Simulation summary

Q: What does rVV10 give for Sn$_3$VSSe$_7$ in No. 6?
A: The cell volume (Z = 1) is 308.7 Å³.